{"compound": "CaCu6Si2", "space_group": "P4/mmm, no. 123", "method": "HSE06 hybrid DFT", "volume of the conventional unit cell [Å³]": 130.4, "number of atoms in the cell": 9}
{"compound": "Ni3Te2", "space_group": "P21/m, no. 11", "method": "r2SCAN meta-GGA", "unit cell volume [Å³]": 173.3, "number of atoms in the cell": 10}
{"compound": "Ba7F48Ir8Zn", "space_group": "P1, no. 1", "method": "r2SCAN meta-GGA", "unit cell volume [Å³]": 913.9, "number of formula units Z": 1, "volume per atom [Å³]": 14.28}
{"compound": "BaCl6Cs2Sr", "space_group": "P4/m, no. 83", "method": "DFT (PBEsol)", "volume of the unit cell [Å³]": 363.9, "number of atoms in the cell": 10}
{"compound": "In2TeS", "space_group": "P4/mmm", "method": "MACE-MPA-0 (machine-learned potential)", "volume of the conventional unit cell [Å³]": 110.3, "number of formula units Z": 1, "volume per atom [Å³]": 27.57}
{"compound": "Hg2S4TeZn3", "space_group": "Imm2, no. 44", "method": "Stillinger-Weber (force field)", "unit cell volume [Å³]": 468.5, "number of formula units Z": 2}
{"compound": "NaGeP", "space_group": "P63mc", "method": "r2SCAN meta-GGA", "volume of the unit cell [Å³]": 129.5, "number of atoms in the cell": 6}
{"compound": "MnSiZr", "space_group": "Pnma, no. 62", "method": "r2SCAN meta-GGA", "unit cell volume (12 atoms) [Å³]": 194.9}
{"compound": "Ge4ScTi", "space_group": "Amm2, no. 38", "method": "r²SCAN+rVV10", "unit cell volume [Å³]": 204.1, "number of atoms in the cell": 12}
{"compound": "BIrLa", "space_group": "P21/c, no. 14", "method": "r2SCAN meta-GGA", "unit cell volume [Å³]": 231.0, "number of atoms in the cell": 12}
{"compound": "B2NSb", "space_group": "Cmm2, no. 35", "method": "optB88-vdW", "volume of the unit cell (8 atoms) [Å³]": 133.3, "volume per atom [Å³]": 16.67}
{"compound": "LiNbO3-type LiO3Ta", "method": "DFT (PBEsol)", "unit-cell volume (hexagonal axes, Z = 6) [Å³]": 315.8}
{"compound": "S4TeZr", "space_group": "P2/m, no. 10", "method": "r²SCAN+D3(BJ)", "unit cell volume [Å³]": 142.6, "number of atoms in the cell": 6}
{"compound": "Fe3Ti2Y", "space_group": "P4/mmm, no. 123", "method": "HSE06 hybrid DFT", "cell volume (Z = 1) [Å³]": 85.67}
{"compound": "BaOsO3", "space_group": "Pm-3m", "method": "r2SCAN meta-GGA", "cell volume (5 atoms) [Å³]": 65.30}
{"compound": "AgSbSe2", "space_group": "P4/mmm, no. 123", "method": "DFT (PBEsol)", "volume of the unit cell (4 atoms) [Å³]": 90.77}